K4CuAgSbBi (Cm) was studied in DFT-PBEsol, where its cell volume (Z = 2) equals 529.4 Å³.